Computed values

r2SCAN run on TbOCl (P4/nmm) finished: me* in the ab plane = 0.46 m₀, effective electron mass in the c direction = 0.69 m₀
r2SCAN run on orthorhombic HfFeH3 (Cmcm, no. 63) finished: effective mass of electrons along the crystallographic b axis = 0.74 m₀, a-axis electron effective mass = 1.2 m₀, effective electron mass in the c direction = 1.9 m₀
r2SCAN run on trigonal Sr5Ru4O15 (P-3c1, no. 165) finished: me* in the ab plane = 4.3 m₀
r2SCAN+rVV10 run on triclinic C22H30O4S2Si2 (P-1, no. 2) finished: conduction-band effective mass at 25° from [1−1−1] = 4.5 m₀, conduction-band effective mass at 11° from [101] = 17 m₀
r2SCAN run on tetragonal K2SrOsO6 (I4/m, no. 87) finished: me* in the ab plane = 1.1 m₀, effective electron mass in the c direction = 0.86 m₀
r2SCAN run on monoclinic Bi3O4F (C2, no. 5) finished: effective electron mass at 24° to the c direction = 0.45 m₀, effective mass of electrons along the crystallographic b axis = 0.60 m₀, conduction-band effective mass at 15° from [101] = 2.2 m₀
r2SCAN run on NaSrMg2F7 (Imma) finished: effective mass of electrons along the crystallographic b axis = 0.54 m₀, a-axis electron effective mass = 0.55 m₀, effective electron mass in the c direction = 0.56 m₀
r2SCAN+rVV10 run on C4H4O4 (Pc) finished: electron m* at 23° relative to the a axis = 2.3 m₀, conduction-band effective mass at 9° from [101] = 3.6 m₀, effective mass of electrons along the crystallographic b axis = 5.5 m₀
r2SCAN+U run on Mn2O3 (Pbca) finished: effective mass of electrons along the crystallographic b axis = 1.7 m₀, effective electron mass in the c direction = 2.0 m₀, a-axis electron effective mass = 2.5 m₀
r2SCAN run on tetragonal Li4OsO5 (I4/m, no. 87) finished: me* in the ab plane = 3.2 m₀, effective electron mass in the c direction = 18 m₀
r2SCAN run on tetragonal TbAgCr2O8 (I-4m2, no. 119) finished: me* in the ab plane = 1.5 m₀, effective electron mass in the c direction = 1.8 m₀
r2SCAN run on orthorhombic Ba5Ru3O12 (Pnma, no. 62) finished: effective mass of electrons along the crystallographic b axis = 4.3 m₀
r2SCAN run on monoclinic Ag2FeSiS4 (Pc, no. 7) finished: effective electron mass in the c direction = 3.8 m₀, effective mass of electrons along the crystallographic b axis = 4.6 m₀, me* (⊥ bc) = 35 m₀
r2SCAN+rVV10 run on KNbOCl4 (C2) finished: effective electron mass at 4° to the c direction = 0.97 m₀, effective mass of electrons along the crystallographic b axis = 8.1 m₀, me* (4° from a*) = 20 m₀
r2SCAN run on orthorhombic Ca2PdO4 (Pbam, no. 55) finished: effective electron mass in the c direction = 0.93 m₀, a-axis electron effective mass = 1.5 m₀, effective mass of electrons along the crystallographic b axis = 3.4 m₀
r2SCAN run on monoclinic Na2PbRh2O6 (C2/m, no. 12) finished: conduction-band effective mass at 4° from the normal to the (001) plane = 0.81 m₀, effective electron mass m*e (⊥ to that direction) = 0.72 m₀